DFT results

* As2 Cu2 O10 U1 in C2/m: r2SCAN electron effective mass me* along the b direction 2.1 m_e, electron effective mass along [001] 5.5 m_e
* Li4CoGeO6 in C2: r2SCAN+U me* (4° from [101]) 7.5 m_e, electron effective mass me* along the b direction 26 m_e, me* (3° from [10−1]) 41 m_e
* C14H18O2 in P-1: r2SCAN+rVV10 electron effective mass in a direction tilted 8 degrees from the a axis 4.0 m_e, effective mass of electrons in the [111] direction 12 m_e
* Ag1 Bi2 F12 in P-1: r2SCAN+rVV10 electron effective mass me* (3° off the b-axis) 14 m_e, effective electron mass at 10° to the a* axis 47 m_e